Calculated properties

scandium platinum silicide ScPt2Si2 (C2/m)
functional: r2SCAN
Fermi-level DOS including spin-orbit effects: 0.30 per eV per atom
cohesive energy including spin-orbit coupling: 5.70 eV atom⁻¹

intermetallic Sr2NiGa3 (Pmm2)
functional: r2SCAN
Ni-site V_zz: 1.70 ×10²¹ V/m²
electric field gradient asymmetry η at the nickel nucleus: 0.23
magnitude of e²qQ/h at the Ni site: 6.66 MHz
highest ν_NQR(Ni): 3.36 MHz

intermetallic Y4Au3Sn (Pmm2)
functional: r2SCAN
average Bader charge of Y: 1.72 e
average Bader charge of Au: -1.79 e
average Bader charge of Sn: -1.48 e

lithium strontium bromide LiSrBr3 (C2/c)
functional: HSE06
calculated smallest direct band-gap energy E_g,dir: 5.57 eV
calculated SOC-corrected band gap: 5.48 eV

C2/m TiO(001) on P42/mnm SnO2(100)
functional: r2SCAN+rVV10
remark: this method failed a lab check: work of separation
work of interfacial separation: 3.61 J m⁻²

AlBP2 (R3m), uniaxially strained by +2% along [0001]
functional: r2SCAN
calculated bandgap: 0.71 eV

LaAg8Se6 (R-3)
functional: r2SCAN
formation energy: -0.43 eV atom⁻¹

intermetallic Ti4MnAu3 (P4/mmm)
functional: PBEsol
remark: doubtful
total magnetic moment per atom: 0.08 μ_B/atom

GaClBr2 (P1)
functional: PET-MAD-S 1.6+D3(BJ) (machine-learned potential)
softest optical mode frequency at q = 0 (negative if unstable): 70.75 cm-1

AgInO(SO4) (C2/c)
functional: r2SCAN
Ag-site V_zz: -12.3 ×10²¹ V/m²
electric field gradient asymmetry η at the silver nucleus: 0.32
In-site V_zz: -32.7 ×10²¹ V/m²
electric field gradient asymmetry η at the indium nucleus: 0.16
magnitude of e²qQ/h at the In site: 611 MHz
highest ν_NQR(In): 102 MHz

NbPt (P4/mmm)
functional: r2SCAN
closest Nb–Nb contact distance: 2.80 Å
closest Pt–Pt contact distance: 2.80 Å

K2TiS3 (C2/c), holes
functional: r2SCAN+SOC
600 K Seebeck coefficient when doped to 1e+18 carriers per cubic centimeter: 678 μV K⁻¹
600 K Seebeck coefficient when doped to 1e+19 carriers per cubic centimeter: 480 μV K⁻¹
600 K Seebeck coefficient when doped to 1e+20 carriers per cubic centimeter: 284 μV K⁻¹
600 K Seebeck coefficient when doped to 1e+21 carriers per cubic centimeter: 108 μV K⁻¹

melt-quenched amorphous 62SiO2·38CaO
functional: r2SCAN+rVV10
remark: a learned potential made the glass
Cahill-Pohl minimum thermal conductivity at 300 K: 1.0 W m⁻¹ K⁻¹
glass-limit thermal conductivity from Cahill's formula for T ≫ Θ_D: 1.2 W m⁻¹ K⁻¹
longitudinal sound velocity: 5.67 km s⁻¹
shear wave velocity: 3.20 km s⁻¹

(H3O)NO3·2H2O (P2_12_12_1)
functional: HSE06
calculated smallest direct band-gap energy E_g,dir: 5.78 eV
calculated SOC-corrected band gap: 5.73 eV

intermetallic Ca5Rh2Au (I4/mcm)
functional: r2SCAN
width of the hyperbolic region: 0.00 eV
average interband ε₂ between 800 and 2500 nm: 34

CaSr3S4 (P4/mmm)
functional: SevenNet-l3i5 (machine-learned potential)
formation energy: -2.14 eV atom⁻¹

InAl7N8 (Cm)
functional: r2SCAN
square of the largest thickness-shear coupling factor k: 6.2 %
largest effective e_31 of a substrate-clamped film: 0.96 C m⁻²
max. energy harvesting FoM: 10.4 GPa

La2O2ClBr (P4mm)
functional: HSE06
calculated bandgap: 5.59 eV

Zr4TiSiSb2 (I4/mcm)
functional: r2SCAN
shear modulus of elasticity: 66.8 GPa
Young's modulus: 170 GPa
ν: 0.28
calculated density: 7.03 g/cc
bulk modulus under hydrostatic loading: 127 GPa
A_U: 0.32

I4/mcm CuAl2(101) on Pnma SnS(100)
functional: r2SCAN+rVV10
minimum distance across the interface d_min: 2.43 Å
interface dipole: 0.68 eV

PtRu2(NH3)10Cl10 (C2/m)
functional: r2SCAN+rVV10
energy above the hull (EAH): 46 meV atom⁻¹
atomisation energy per atom: 3.45 eV atom⁻¹
calculated density: 2.67 g/cc
formation energy per atom including spin-orbit coupling: -0.612 eV atom⁻¹

intermetallic Au3In (Pm-3m)
functional: r2SCAN+SOC
DOS near E_F (about ±0.2 eV): 0.296 states/eV per atom
Fermi velocity averaged over the Fermi surface: 12.53 10⁵ m/s

copper diselenide (101)/MgTe2O5(110) junction
functional: r2SCAN+rVV10
minimum distance across the interface d_min: 2.30 Å
interface dipole: -0.137 eV

potassium protactinium tantalum oxide K4PaTa3O12 (Im-3m)
functional: r2SCAN
avg. Bader vol. (K): 16.3 Å³
avg. Bader vol. (Pa): 14.8 Å³
avg. Bader vol. (Ta): 9.2 Å³
avg. Bader vol. (O): 13.8 Å³

Nb6FeAl (Pm-3)
functional: r2SCAN
g(E_F): 0.76 per eV per atom

intermetallic LuIr2 (Fd-3m)
functional: PBEsol+SOC
phonon energy ħω below which 50% of the resistivity ρ(77 K) arises: 11 meV

ZnAlSbTe (R3m), Eu_Zn center
functional: r2SCAN+rVV10 with HSE06 band edges
no. of unpaired electrons for defect charge 0: 7

lithium cerium gallium sulfide LiCe2GaS5 (Cmc2_1)
functional: r2SCAN
energy above the hull (EAH): 32 meV atom⁻¹
atomisation energy per atom: 4.86 eV atom⁻¹
calculated density: 4.53 g/cc

intermetallic LaNi3CuZn (P2/m)
functional: r2SCAN
g(E_F): 0.33 per eV per atom

P43212 Y2Ge2O7(100) on I4/mcm TlInTe2(110)
functional: r2SCAN+rVV10
minimum distance across the interface d_min: 2.19 Å

Li2(NH3)8Te2 (P-1)
functional: r2SCAN+rVV10
occupation n_2p per N atom: 4.4
DOS-weighted average of E − E_VBM over occupied N 2p states: -6.05 eV
occupation n_1s per H atom: 0.5
DOS-weighted average of E − E_VBM over occupied H 1s states: -7.71 eV
occupation n_5s per Te atom: 1.9
DOS-weighted average of E − E_VBM over occupied Te 5s states: -9.97 eV

zirconium germanide Zr5Ge3 (P6_3/mcm), at T = 600 K
functional: r2SCAN
100 × F_cubic/F_harmonic at classical thermal displacements: 18
4ph percentage of the scattering rate of heat-carrying modes: 11
percentage contribution of tunneling to thermal conductivity: 5